Crystal  Space group  Case  Method  Remark  Result
AlSbTeZn  R3m  Si substitutional on Al (SiAl)  DD-RSH-CAM  further charges may be stable  (+/−) defect level above the top of the valence band 1.77 eV; (+/−) defect level below the bottom of the conduction band 0.51 eV
ordered Hf₀.₅Zr₀.₅O₂  Pc  Y substitutional on Zr complexed with a Ta substitutional on Hf (YZr–TaHf), ordered alloy  HSE06  some electrons of Ta_Hf–Y_Zr(-4) may be the host's own; some electrons of Ta_Hf–Y_Zr(-5) may be the host's own; Ta_Hf–Y_Zr(-5) may not be converged  (4−/5−) defect level above the top of the valence band 5.51 eV; (4−/5−) defect level below the bottom of the conduction band 0.07 eV
BaZr(BO3)2  R-3  F on O's site  r2SCAN with HSE06 band edges  -  (+/−) defect level above the top of the valence band 4.75 eV; (+/−) defect level below the bottom of the conduction band 1.31 eV
hexagonal La2O3  P-3m1  Ge on La's site next to Hf on La's site  HSE06  the host may rearrange around Ge_La–Hf_La(0); the host may rearrange around Ge_La–Hf_La(-2)  (0/2−) defect level above the top of the valence band 4.35 eV; (0/2−) defect level below the bottom of the conduction band 0.95 eV
MgSeTeZn  R3m  F substitutional on Te (FTe)  r2SCAN+rVV10 with HSE06 band edges  -  (+/−) defect level above the top of the valence band 1.52 eV; (+/−) defect level below the bottom of the conduction band 1.01 eV
AsCdP  I2₁2₁2₁  Se substitutional on P (SeP)  DD-RSH-CAM  -  (+/0) defect level above the top of the valence band 1.14 eV; (+/0) defect level below the bottom of the conduction band 0.01 eV
Bi₄P₆Se₁₈  P1̄  H interstitial (Hᵢ)  HSE06  -  (+/−) defect level above the top of the valence band 1.48 eV; (+/−) defect level below the bottom of the conduction band 0.57 eV
Al5As3S3  Pmm2  F on S's site, site 1b at 0 0.5 0.81  r2SCAN with HSE06 band edges  further charges may be stable  (+/−) defect level above the top of the valence band 2.04 eV; (+/−) defect level below the bottom of the conduction band 0.26 eV
titanium fluoride TiF₄  Pnma  Li interstitial (Liᵢ)  HSE06  -  (+/0) defect level above the top of the valence band 5.93 eV; (+/0) defect level below the bottom of the conduction band 0.53 eV
Mg₂P₄SiSn  I4̄  Sn vacancy (VSn)  HSE06  further charges may be stable  (2−/3−) defect level above the top of the valence band 2.29 eV; (2−/3−) defect level below the bottom of the conduction band 0.05 eV; (3−/4−) defect level above the top of the valence band 2.30 eV; (3−/4−) defect level below the bottom of the conduction band 0.05 eV
lutetium niobium oxide LuNbO₄  P2/c  Nb self-interstitial (Nbᵢ)  DD-RSH-CAM  -  (2+/+) defect level above the top of the valence band 3.84 eV; (2+/+) defect level below the bottom of the conduction band 2.18 eV; (+/0) defect level above the top of the valence band 4.29 eV; (+/0) defect level below the bottom of the conduction band 1.72 eV; (0/−) defect level above the top of the valence band 4.93 eV; (0/−) defect level below the bottom of the conduction band 1.08 eV
AgHg2AlS4  I-42m  Mg on Al's site  r2SCAN with HSE06 band edges  -  (+/−) defect level above the top of the valence band 0.28 eV; (+/−) defect level below the bottom of the conduction band 1.29 eV
cubic O₃Sc₂  Ia3̄  Sc vacancy complexed with a Si substitutional on Sc (VSc–SiSc)  HSE06  the host may rearrange around Si_Sc–v_Sc(+2); the host may rearrange around Si_Sc–v_Sc(+1)  (2+/+) defect level above the top of the valence band 0.78 eV; (2+/+) defect level below the bottom of the conduction band 4.91 eV
rubidium bismuth chromium oxide RbBiCr₄O₁₄  P2₁/c  Rb vacancy (VRb)  HSE06  further charges may be stable  (+/−) defect level above the top of the valence band 0.94 eV; (+/−) defect level below the bottom of the conduction band 2.49 eV
monoclinic BLaO₃  -  Si substitutional on B (SiB)  r2SCAN with HSE06 band edges  -  (+/−) defect level above the top of the valence band 3.80 eV; (+/−) defect level below the bottom of the conduction band 2.46 eV
bismuth indium sulfide Bi₃In₄S₁₀  P1̄  P substitutional on S (PS), on the 2i (0.37, 0.52, 0.9) site  r2SCAN with HSE06 band edges  -  (3+/−) defect level above the top of the valence band 0.55 eV; (3+/−) defect level below the bottom of the conduction band 1.03 eV
scandium indium oxide Sc₄In₂O₉  P3̄c1  Mg substitutional on In (MgIn)  DD-RSH-CAM  further charges may be stable  (0/−) defect level above the top of the valence band 1.70 eV; (0/−) defect level below the bottom of the conduction band 4.81 eV
PtS  P42/mmc  interstitial Pt  HSE06  further charges may be stable  (3+/2+) defect level above the top of the valence band 0.17 eV; (3+/2+) defect level below the bottom of the conduction band 1.49 eV; (2+/+) defect level above the top of the valence band 0.27 eV; (2+/+) defect level below the bottom of the conduction band 1.39 eV; (+/0) defect level above the top of the valence band 1.03 eV; (+/0) defect level below the bottom of the conduction band 0.62 eV
inverse spinel MgGa2O4  Imma  Ga on Mg's site  HSE06  -  (+/0) defect level above the top of the valence band 4.51 eV; (+/0) defect level below the bottom of the conduction band 0.04 eV
strontium magnesium germanide SrMgGe  Pnma  H interstitial (Hᵢ)  DD-RSH-CAM  -  (0/−) defect level above the top of the valence band 0.00 eV; (0/−) defect level below the bottom of the conduction band 0.30 eV
lithium niobium oxide Li₇NbO₆  R3  H interstitial (Hᵢ)  HSE06  The perfect crystal gains by a distortion that a defect or a carrier set off in another calculation, so it is probably unstable at 0 K, and these numbers are for the undistorted form  (+/0) defect level above the top of the valence band 4.16 eV; (+/0) defect level below the bottom of the conduction band 1.20 eV; (0/−) defect level above the top of the valence band 4.49 eV; (0/−) defect level below the bottom of the conduction band 0.87 eV
As₄Cd₂SiSn  I4̄  Li substitutional on Cd (LiCd), Wyckoff 2c, x = 0, y = 0.5, z = 0.25  DD-RSH-CAM  -  (0/−) defect level above the top of the valence band 0.02 eV; (0/−) defect level below the bottom of the conduction band 0.97 eV
m-HfO₂  -  Li interstitial complexed with a Hf vacancy (Liᵢ–V_Hf)  r2SCAN  the atom fills the vacancy  (−/3−) defect level above the top of the valence band 0.85 eV
amorphous Zr2Al2O7  -  interstitial Li, mean over sites  r2SCAN  the same calculation in HSE06 failed its lab check; a learned potential made the glass  (+/0) defect level above the top of the valence band 3.68 eV
GeO  Pca21  interstitial H  HSE06  -  (+/−) defect level above the top of the valence band 1.32 eV; (+/−) defect level below the bottom of the conduction band 1.39 eV
h-GaTe  -  As substitutional on Te (AsTe)  DD-RSH-CAM  -  (0/−) defect level above the top of the valence band 0.04 eV; (0/−) defect level below the bottom of the conduction band 1.07 eV
BaSiF6  R-3m  Cr on Si's site  r2SCAN with HSE06 band edges  -  (−/2−) defect level above the top of the valence band 8.87 eV; (−/2−) defect level below the bottom of the conduction band 1.29 eV
α-quartz O₂Si  P3₂21  O self-interstitial complexed with an O self-interstitial (Oᵢ–Oᵢ)  HSE06  O_i–O_i(-3) is lower with its parts further apart; O_i–O_i(-3) may not be converged  (2−/3−) defect level above the top of the valence band 7.05 eV; (2−/3−) defect level below the bottom of the conduction band 0.73 eV
barium indium selenide BaIn₂Se₄  Fddd  Ba antisite on the In site (BaIn), Wyckoff site 32h, x = 0.09, y = 0.3, z = 0.25  HSE06  further charges may be stable  (0/−) defect level above the top of the valence band 0.88 eV; (0/−) defect level below the bottom of the conduction band 1.79 eV
Si–N–O glass (36.4 at.% Si, 18.2 at.% N and 45.5 at.% O)  -  Mo substitutional on Si (MoSi), avg. over sites  r2SCAN  the same calculation in HSE06 failed its lab check in oxides; a learned potential made the glass  (2+/+) defect level above the top of the valence band -0.64 eV; (+/0) defect level above the top of the valence band 1.31 eV; (0/−) defect level above the top of the valence band 3.14 eV
Ba4PtTi2O10  Cmce  interstitial O  HSE06  further charges may be stable  (0/2−) defect level above the top of the valence band 2.25 eV; (0/2−) defect level below the bottom of the conduction band 1.45 eV
hexagonal antiperovskite Ba₃NSb  -  O substitutional on Sb (OSb)  r2SCAN+rVV10 with HSE06 band edges  further charges may be stable  (+/0) defect level above the top of the valence band 0.67 eV; (+/0) defect level below the bottom of the conduction band 0.76 eV